Calculated properties

HfZrVN₃ (P6̄m2) was studied in r2SCAN meta-GGA, where its cell volume (12 atoms) equals 129.1 Å³.
Within SevenNet-0 (machine-learned potential), MgZnSn₂O₆ (R3) is found to have a unit cell volume (hexagonal axes) of 354.8 Å³ and a number of formula units Z of 3.
AlZnSn (P6₃mc) was studied in DFT-LDA, where its volume of the unit cell (6 atoms) equals 121.4 Å³.
Mn₉Co₄Po₃ (Cmmm) was studied in r2SCAN meta-GGA, where its unit cell volume (32 atoms) equals 593.9 Å³.